DFT results

[PBE] tetragonal GaAlP2 (No. 115): conventional cell volume = 84.82 Å³, number of formula units Z = 1, volume per atom = 21.21 Å³